{"formula": "Bi2SSe2", "sg": "C2/m", "xc": "r²SCAN", "remark": "doubtful", "electron effective mass m* [m₀]": 0.17}
{"formula": "Ga", "sg": "Cmcm", "xc": "PET-OMAD-S (machine-learned potential)", "minimum optical phonon frequency ω_min at the Γ point (imaginary modes negative) [cm⁻¹]": 39.64}